Computed values

According to BLYP, EuKGeS4 (space group P2_1) has a spin moment at the Eu site of 6.41 Bohr magnetons.